Formula	Symmetry	System	Theory	Remark	Result
Ca1 F6 In1 V1	P312	neutral interstitial Ne, 27 atoms per supercell	HLE16	-	net spin magnetic moment per cell 6 Bohr magnetons; highest spin moment of any atom 2.130 Bohr magnetons
Fe6 Ga1 Tl1	P4/mmm	under biaxial strain of -1.5% in the (001) plane	r2SCAN	-	total magnetic moment per atom 1.89 μ_B/atom
Ga5 P3 Se3	Pmm2	-	PET-OMAD-S (machine-learned potential)	without LO-TO splitting	highest Γ-point phonon frequency 376 cm^-1
C14H42CdN4O16	C2	-	r2SCAN+rVV10	-	bulk modulus 20 GPa
Mg2 Mn1 O8 P2	P21/c	-	r2SCAN+U	-	r.m.s. amplitude of vibration of magnesium parallel to the a axis at 298 K 0.083 Å; root-mean-square displacement of magnesium atoms along b at 298 K 0.077 Å; 298 K rms displacement ⟨u_c²⟩^(1/2) of magnesium atoms 0.085 Å; r.m.s. amplitude of vibration of manganese parallel to the a axis at 298 K 0.091 Å; root-mean-square displacement of manganese atoms along b at 298 K 0.076 Å; 298 K rms displacement ⟨u_c²⟩^(1/2) of manganese atoms 0.082 Å
O4 Pb1 Si1 Sr1	P212121	-	r2SCAN	-	C11 126 GPa; C12 35.6 GPa; C13 53.6 GPa; C22 121 GPa; C23 39.8 GPa; C33 150 GPa
CdPSe3/In2Se3-oct van der Waals heterostructure	-	-	r2SCAN+rVV10 with HSE06 band edges	this method failed a lab check: barrier for holes	valence band offset of In2Se3-oct with respect to CdPSe3 -0.627 eV
C2 N4 Zr9	P-3c1	-	r2SCAN	-	spin polarization P at the Fermi energy -12 %
Rh2 Si2 Zr1	P21/m	-	r2SCAN	-	C11 305 GPa; C12 154 GPa; C13 161 GPa; C22 277 GPa; C23 152 GPa; C33 284 GPa
Li1 Mg2 N1 S1	P4/mmm	-	PBEsol	without LO-TO splitting	highest Γ-point phonon frequency 680 cm^-1
TiTaN2	P4/mmm	-	r2SCAN	-	tantalum electric field gradient (Vzz) -4.59 ×10²¹ V/m²; EFG asymmetry parameter η at the Ta site 0.00; absolute value of eQV_zz/h at the tantalum nucleus 351 MHz; highest zero-field quadrupole resonance frequency of the Ta nuclei 75.3 MHz
WMoSe4	Cmm2	Nb on Mo's site	r2SCAN+rVV10 with HSE06 band edges	-	E(0/−) - E_VBM 0.10 eV; E_CBM - E(0/−) 1.40 eV